r²SCAN+rVV10 run on trigonal La2MgNS2 (#164) finished: shear modulus of elasticity = 52 GPa, tensile modulus = 132 GPa
r²SCAN run on triclinic Cs4Te3S3 (#1) finished: total magnetic moment per atom = 0.0 Bohr magnetons per atom
r²SCAN run on tetragonal Ba2Mn3Sb2O2 (103) (#139), top layer a half-occupied layer of MnO, then BaMn finished: work function Φ = 2.4 eV
HSE06 + spin-orbit coupling run on tetragonal LaYCu2O2Se2 (#99), positive charge carriers (holes) finished: maximum power factor per unit relaxation time (PF/τ) for Seebeck magnitudes ≥ 100 μV/K at room temperature = 7.3 ×10¹⁰ W/(m K² s)
r²SCAN run on ScNb3C4 (Cmmm) finished: electric field gradient Vzz at Sc = 0.28 ×10²¹ V/m², scandium electric field gradient (EFG) asymmetry parameter = 0.19, magnitude of CQ(Sc) = 1.50 MHz, highest-frequency Sc NQR line = 0.321 MHz
r²SCAN run on tetragonal SrAgSn3 (#107) finished: free-carrier plasma energy without interband screening = 4.94 eV, unscreened plasma energy (minimum over polarisation directions) = 2.13 eV, lowest bulk plasmon energy = 11.70 eV, opaque-surface solar absorptance α_sol = 39 %, visible transmittance T_vis at a film thickness of 10 nm = 19 %, bandwidth of hyperbolic dispersion = 0.00 eV
r²SCAN+rVV10 run on rhombohedral RbHoS2(10-14) on top of tetragonal AlInP2(100) [zincblende (110)] finished: separation work = 0.788 J m⁻², minimum interfacial distance = 2.33 Å, interface dipole potential = -1.82 eV
DFT-LDA run on hexagonal PbAl2O4 (#182) finished: formation enthalpy = -2.7 eV per atom
r²SCAN run on orthorhombic Y5Sn2Si2 (#64) finished: density of states at the Fermi level with spin-orbit coupling = 0.38 per eV per atom
r²SCAN run on Au7Zn2Al (P3m1) finished: ρλ figure of merit along the worst transport axis = 12.0 ×10⁻¹⁶ Ω m²
GGA-PBEsol run on monoclinic Rh10SnPb (#12), uniaxial [100] strain of +1% finished: softest optical mode frequency at q = 0 (negative if unstable) = 77.67 cm⁻¹
r²SCAN run on Sc2SeS (R-3m) finished: softest optical mode frequency at q = 0 (negative if unstable) = 165.8 cm⁻¹
r²SCAN run on amorphous Ni44Au31B18P7 (remark: a learned potential made the glass; this method failed its lab check) finished: κ_tot at 100 K = 2.06 W/m-K, κ_tot at 150 K = 2.98 W/m-K, κ_tot at 200 K = 3.87 W/m-K, κ_tot at 250 K = 4.77 W/m-K, κ_tot at 400 K = 7.54 W/m-K, κ_tot at 500 K = 9.43 W/m-K
AFQMC on cohesion (with the RPA's size correction) run on tetragonal CuGaSiSe4 (#82) finished: atomisation energy per atom calculated with AFQMC = 3.689 eV per atom, relative correlation contribution to the cohesive energy = 47 %
r²SCAN+rVV10 run on triclinic C16H16BeN2O3 (#2) finished: theoretical bandgap = 2.5 eV
r²SCAN run on tetragonal Sc3In2Al (#123) finished: incompressibility = 75 GPa